1. Y3Mg3AuZn2 in P-62m: r2SCAN meta-GGA electric field gradient Vzz at Zn 1.01 ×10²¹ V/m², ηQ(Zn) 0.00, magnitude of CQ(Zn) 2.97 MHz, frequency of the uppermost Zn NQR line 0.890 MHz
2. F1 Ge1 La1 Ru1 in P4/nmm, No. 129: r2SCAN meta-GGA electric field gradient Vzz at La -2.33 ×10²¹ V/m², ηQ(La) 0.00, magnitude of CQ(La) 11.6 MHz, frequency of the uppermost La NQR line 2.49 MHz, electric field gradient Vzz at Ru 7.99 ×10²¹ V/m², ηQ(Ru) 0.00
3. Au3 Cl4 Cs8 F1 in R-3m, No. 166: r2SCAN+rVV10 electric field gradient Vzz at F 0.158 ×10²¹ V/m²
4. Al2 Cr1 Cu1 Ir2 V2 in P-4m2, No. 115: r2SCAN meta-GGA electric field gradient Vzz at V -1.65 ×10²¹ V/m², ηQ(V) 0.82, magnitude of CQ(V) 2.08 MHz, frequency of the uppermost V NQR line 0.414 MHz, electric field gradient Vzz at Cr -0.56 ×10²¹ V/m², ηQ(Cr) 0.00
5. As1 La1 N1 Ru2 in Cmcm, No. 63: r2SCAN meta-GGA electric field gradient Vzz at La -2.12 ×10²¹ V/m², ηQ(La) 0.32, magnitude of CQ(La) 10.5 MHz, frequency of the uppermost La NQR line 2.24 MHz, electric field gradient Vzz at Ru 3.36 ×10²¹ V/m², ηQ(Ru) 0.16
6. UO2Cl2 in Pnma: r2SCAN meta-GGA electric field gradient Vzz at U 67.5 ×10²¹ V/m², ηQ(U) 0.04, electric field gradient Vzz at Cl -7.67 ×10²¹ V/m², ηQ(Cl) 0.73, magnitude of CQ(Cl) 15.1 MHz, frequency of the uppermost Cl NQR line 8.21 MHz
7. Ir3 La2 Mg1 P4 in P-4m2, No. 115: r2SCAN meta-GGA electric field gradient Vzz at La 2.85 ×10²¹ V/m², ηQ(La) 0.01, magnitude of CQ(La) 14.2 MHz, frequency of the uppermost La NQR line 3.04 MHz, electric field gradient Vzz at Mg 0.14 ×10²¹ V/m², ηQ(Mg) 0.00
8. Mg1 Pt3 Sn5 in C2/c, No. 15: r2SCAN meta-GGA electric field gradient Vzz at Mg -0.12 ×10²¹ V/m², ηQ(Mg) 0.88, magnitude of CQ(Mg) 0.583 MHz, frequency of the uppermost Mg NQR line 0.157 MHz